HSE06 with independent particles gives SrMnAsF (P4/nmm) an electronic permittivity by independent particles on HSE06's bands of 6.33 and an absorption coefficient at 193 nm on HSE06's bands of 93.15 per μm.
HSE06 with independent particles gives MgZn2Te3 (Cc) an electronic permittivity by independent particles on HSE06's bands of 6.27 and an absorption coefficient at 248 nm on HSE06's bands of 72.75 per μm.